DFT results

| Formula | Space group | Method | Mean Bader charge (La) [e] | Mean Bader charge (Ni) [e] | Mean Bader charge (Si) [e] | Mean Bader charge (S) [e] |
|---|---|---|---|---|---|---|
| triclinic La3NiSiS7 | P1 | DFT (r2SCAN) | 1.93 | 0.44 | 2.71 | -1.28 |